DFT results

r2SCAN meta-GGA predicts that Ru2OsIr3Be2 (#123) has a total magnetic moment per formula unit of 0.00 μB.

r2SCAN meta-GGA predicts that V4InSn7 (#38) has a total magnetic moment per formula unit of 0.00 μB.

HISS predicts that LaGdCd6 (#187) (remark: another spin order may be lower) has a total magnetic moment per formula unit of 7.41 μB.

r²SCAN+rVV10 gives Sc5Co2Bi (#123) a total magnetic moment per formula unit of 3.01 μB.